When Hg2LiNaI6 (space group Cm) is calculated with LDA (remark: doubtful: it includes the strain energy of another functional's geometry), the NaHgI3–LiHgI3 mixing energy (C2/m endmembers as reference) is 2.744 meV per atom. When Zr4YO9 (space group P1) is calculated with r2SCAN, the modulus of rigidity (G) is 77 GPa and the elastic modulus is 204 GPa. When ZrCu2TeSeS (space group C2/m) is calculated with r2SCAN with spin–orbit coupling (remark: The undoped crystal's own electrons and holes change the coefficient by 10 μV/K or more up to 10¹⁹ per cm³ at 600 K and up to 10¹⁹ at 900 K, and the second set's often at heavier doping and lower temperature too. Those values hang on the gap, and on giving electrons and holes the same relaxation time. r2SCAN usually makes a gap too narrow. HSE06 gives these bands a gap of 0.70 eV), the intrinsic conductivity normalised by the relaxation time τ at room temperature is 0.0085 ×10¹⁸ per Ω m s, the intrinsic conductivity normalised by the relaxation time τ at 600 K is 0.37 ×10¹⁸ per Ω m s and the intrinsic conductivity normalised by the relaxation time τ at 900 K is 1.5 ×10¹⁸ per Ω m s. We ran HSE06 on H migration by the interstitial mechanism in LaAlO3 (rhombohedral, charge -1) (remark: this method missed its lab check) and found that its migration barrier in the (0 0 1) plane is 1.05 eV. We ran dielectric-dependent PBE0 on amorphous Si0.6Zr0.4O2 on Si (remark: a learned potential made the glass; this method failed its lab check) and found that its theoretical insulator bandgap Eg is 7.749 eV. When Cl on O's site in Ba3Zr2O7 (space group I4/mmm) (site 4e at 0 0 0.31, in the growth that favours it most) is calculated with r2SCAN with HSE06 band edges (remark: further charges may be stable), the energy of formation for net charge +1 with the electron chemical potential at the VBM is -2.46 eV. When TaRuAgO6 (space group P312) is calculated with r2SCAN, the DOS at EF with SOC is 0.19 per eV per atom. We ran LDA on Cs2PoBrCl5 (space group I4mm) (remark: doubtful: it includes the strain energy of another functional's geometry) and found that its Cs2PoBr6–Cs2PoCl6 mixing energy (Fm-3m endmembers as reference) is 3.639 meV per atom. We ran r2SCAN on Pt2PdSr8 (space group C2/m) and found that its DOS at EF with SOC is 0.50 per eV per atom. When HfWFe4 (space group F-43m) is calculated with r2SCAN, the net spin moment is 1.52 μB/atom. When Sc6As2PSe3 (space group C2/m) (+2.4% axial strain along [100] at fixed cross-section) is calculated with r2SCAN, the lowest q = 0 optical phonon frequency ν_opt (minus sign if imaginary) is 99.21 1/cm. When Zn2Ni3Hf2 (space group R-3m) is calculated with r2SCAN, the average Bader volume of Hf is 13.8 Å3, the average Bader volume of Ni is 15.2 Å3 and the average Bader volume of Zn is 15.3 Å3. When Al3GaAs4 (space group P-43m) is calculated with the study of doping limits (r2SCAN, against HSE06's band edges), the EC − EF at the n-type doping limit is -0.43 eV and the p-type pinning energy relative to the VBM is -0.38 eV. We ran r2SCAN+U on Cr3RbO8 (space group C2/m) and found that its average Rb Bader charge is 0.91 e, its average Cr Bader charge is 2.14 e and its average O Bader charge is -0.92 e. When tetragonal Ca4As2O(103) deposited on trigonal MgAl2C2(0001) is calculated with r2SCAN+rVV10, the W_sep is 0.94 J/m2, the shortest interatomic distance across the interface is 2.46 Å and the interface dipole Δ is 0.38 eV. When AlSiS (space group R-3m) is calculated with diffusion Monte Carlo on cohesion (with LDA's fixed nodes), the E_coh (DMC) is 4.413 eV per atom.